* AlAs5Ga2In2 (space group I-4m2): LDA volume of the conventional unit cell 485.7 Å³, number of atoms in the cell 20
* BiGeSbSe4 (space group I-4m2): PBEsol volume of the conventional unit cell 364.7 Å³, number of formula units Z 2, volume per atom 26.05 Å³
* Cu2Ni9V (space group P4/mmm): r²SCAN volume of the conventional unit cell 129.0 Å³, number of formula units Z 1, volume per atom 10.75 Å³
* GeSiSn (space group Imm2): vdW-DF-cx volume of the conventional unit cell (Z = 2) 121.9 Å³
* tausonite (strontium titanate): PBE volume of the conventional unit cell (Z = 1) 61.27 Å³
* IrLaOSi (space group P4/nmm): HSEsol volume of the conventional unit cell 128.4 Å³, number of formula units Z 2, volume per atom 16.05 Å³
* K5Sr2As3 (space group I4/mmm): PBE volume of the conventional unit cell 737.8 Å³, number of atoms in the cell 20
* C2Na2Pt (space group P-3m1): r²SCAN+rVV10 volume of the conventional unit cell 88.65 Å³, number of atoms in the cell 5, volume per atom 17.73 Å³
* AlInO6ScY (space group R3): PBE volume of the conventional unit cell (hexagonal axes) 353.9 Å³, number of atoms in the cell 30
* Ba2InSbO6 (space group Fm-3m): r²SCANh volume of the conventional unit cell (40 atoms) 564.8 Å³
* elpasolite Cs2I6LaLi: MACE-MPA-0+D3(BJ) (machine-learned potential) volume of the conventional unit cell (40 atoms) 1747 Å³, volume per atom 43.67 Å³
* NOsW2 (space group P-6m2): r²SCAN volume of the conventional unit cell 50.24 Å³, number of formula units Z 1
* Ga2In2N5Sc (space group Cm): LDA volume of the conventional unit cell (20 atoms) 265.2 Å³
* PbZnSiS4 (space group R3m): PBE+D3(BJ) volume of the conventional unit cell (hexagonal axes, Z = 3) 466.1 Å³, volume per atom 22.19 Å³
* Ho2Fe17C3 (space group R-3m): r²SCAN volume of the conventional unit cell (hexagonal axes) 818.4 Å³, number of formula units Z 3
* Al2Be18C11Si (space group P3m1): r²SCAN volume of the conventional unit cell 241.3 Å³, number of atoms in the cell 32
* Eu2LiMg (space group P4/mmm): r²SCAN+rVV10 volume of the conventional unit cell 129.1 Å³, number of atoms in the cell 4
* Al3Hg2 (space group P-3m1): r²SCAN volume of the conventional unit cell 104.5 Å³, number of formula units Z 1
* graphite (carbon) (space group P6_3/mmc): LDA volume of the conventional unit cell 34.64 Å³, number of atoms in the cell 4, volume per atom 8.661 Å³
* neodymium oxyselenide (space group P-3m1): r²SCAN+D3(BJ) volume of the conventional unit cell (5 atoms) 95.15 Å³, volume per atom 19.03 Å³
* Ca2FP (space group Pmmn): r²SCAN volume of the conventional unit cell (8 atoms) 169.6 Å³
* AgIn (space group P-6m2): LDA volume of the conventional unit cell 38.61 Å³, number of formula units Z 1, volume per atom 19.30 Å³
* HfPtS4 (space group P2/m): rev-vdW-DF2 volume of the conventional unit cell 122.6 Å³, number of formula units Z 1, volume per atom 20.43 Å³
* Cd4TeS3 (space group P3m1): r²SCAN volume of the conventional unit cell 220.8 Å³, number of formula units Z 1